SnSiGe₂S₄Se₄ (space group Pm, No. 6)
functional: r2SCAN meta-GGA
remark: doubtful: it includes the strain energy of another functional's geometry
formation enthalpy: -0.3 eV per atom

Mo₃Fe₂O₈ (space group R3m, No. 160)
functional: r²SCAN+U
formation enthalpy: -1.7 eV per atom

Cu₃S₂ (space group P4̄2₁m, No. 113), wavelength: 633, thickness: 200
functional: DFT (PBEsol)
yellowness (b*): -8
C* (CIE L*C*h): 8
planar-surface α_s: 66 %
visible light transmittance of a film 200 nm thick: 3 %
photon-energy span of the hyperbolic band: 0.00 eV
reflectance contrast between polarisations at 633 nm: 2 points

TlKSe₂ (space group R3̄m, No. 166)
functional: r2SCAN meta-GGA
computed E_gap: 0.6 eV

CoTlF₆ (space group Fm3̄m, No. 225), transition: Néel
functional: r²SCAN+U fit to orders, mean field
mean-field Néel temperature T_N from energy mapping: 78 K

Al₂GaAs₂Sb (space group I4̄m2, No. 119)
functional: DFT (PBEsol)
remark: doubtful
static k value: 14

PtRaO₃ (space group C2/m, No. 12)
functional: vdW-DF3-opt2
computed minimum direct energy gap: 1.90 eV

MgGeN₂ (space group R3̄m, No. 166), +3% (0001) biaxial strain
functional: DFT (PBE)
average electron effective mass: 0.40 m_e